1. Ba2YCu3O8 (P4/mmm): DFT (r2SCAN) unit cell volume 172.2 Å³, number of formula units Z 1
2. Y₃CrAl₃Ge₂ (P6̄2m): DFT (PBE) unit cell volume (Z = 1) 180.2 Å³
3. ZrVB₄ (Cmmm): DFT (r2SCAN) unit cell volume 222.0 Å³, number of formula units Z 4
4. Fe₂PtNi (Cmmm): DFT (PBEsol) unit cell volume (8 atoms) 97.69 Å³
5. Bi3SbTe6 (R3m): PBE+D3(BJ) unit cell volume (hexagonal axes, Z = 3) 992.2 Å³
6. RhCoIr₂ (C2/m): DFT (PBEsol) (remark: not the ground state) unit cell volume 105.1 Å³, number of atoms in the cell 8
7. MnPtCoAl (F4̄3m): SevenNet-0 (machine-learned potential) unit cell volume (16 atoms) 215.5 Å³, volume per atom 13.47 Å³
8. L12-ordered CoPt₃: MEAM (force field) unit cell volume 57.36 Å³, number of formula units Z 1
9. CaCdO₂ (P4/mmm): DFT (PBEsol) unit cell volume (Z = 1) 53.12 Å³
10. GaAs (P4/nmm): rev-vdW-DF2 unit cell volume 85.36 Å³, number of formula units Z 2
11. FeSi-type RuSi (P213): DFT (PBE) unit cell volume (Z = 4) 106.5 Å³, volume per atom 13.31 Å³
12. CrZnAl₂ (I4/mmm): DFT (r2SCAN) unit cell volume (8 atoms) 116.8 Å³
13. CoGa5 (I4/mcm): DFT (r2SCAN) unit cell volume 373.7 Å³, number of atoms in the cell 24
14. Al₃InN₄ (I4/mmm): PET-OMat-S (machine-learned potential) unit cell volume 155.4 Å³, number of formula units Z 2, volume per atom 9.712 Å³
15. Ba₂InGaO₅ (Ima2): DFT (r2SCAN) (remark: doubtful) unit cell volume (36 atoms) 566.1 Å³
16. Ir10Au16Be14Zn4Al (I4/m): DFT (r2SCAN) unit cell volume 1202 Å³, number of formula units Z 2